Computed values

CdSb2 [#98], temperature: 300, bands: hse06, carriers: holes, doping: 19
functional: AMSET without the carriers' screening of phonons (r²SCAN's bands fitted to HSE06's, with spin-orbit coupling)
mobility of holes at 300 K by AMSET: 213 cm²/(V s)
mobility of holes at 300 K by AMSET along the second-best axis: 160 cm²/(V s)
share of polar phonons in the pure crystal's scattering of holes at 300 K: 98 %
rate at which polar phonons scatter holes in the pure crystal at 300 K: 28.2 per ps
mobility with 10¹⁹ holes per cm³ at 300 K by AMSET: 142 cm²/(V s)
conductivity with 10¹⁹ holes per cm³ at 300 K by AMSET: 228 S/cm